ZrMoP2 (space group Imm2), +1.5% uniaxial strain along [001], other dimensions held by PBE+rVV10L → calculated band gap 0.00 eV
WMo3S6Se2 (space group Cm), at 6 GPa by r2SCAN+rVV10 → calculated band gap 0.60 eV
C (space group Fd-3m), -0.8% uniaxial strain along [001] by PBE0 → calculated band gap 5.84 eV [measured: unstrained C (diamond II, Fd-3m): band gap 5.47 eV]
Be2GaN2Cl (space group P-6m2) by HSE06@PBE → calculated band gap 2.08 eV
NbVW2 (space group Fm-3m) by r2SCAN meta-GGA → calculated band gap 0.00 eV
Fe3Sb (space group Pm-3m) by r2SCAN meta-GGA → calculated band gap 0.00 eV
NiAs-type PtSn (space group P6_3/mmc), -3.6% equibiaxial strain in (0001) by DFT (PBEsol) → calculated band gap 0.00 eV [measured: unstrained PtSn (B8_1, P63/mmc): band gap 0 eV (a metal, no gap)]
antifluorite lithium selenide, (111) plane strained biaxially by +2%, remaining dimensions unchanged by PBE0 → calculated band gap 4.86 eV
GeH2·NH3·H2O (space group P2_1/c) by HSE06 hybrid DFT → calculated band gap 3.80 eV
NaBH4S4 (space group Pc) by HSE06 hybrid DFT → calculated band gap 5.03 eV
CuHgAlBr6 (space group P1) by HSE06 hybrid DFT → calculated band gap 3.20 eV
TaNbC2 (space group P4/mmm) by PW91 → calculated band gap 0.00 eV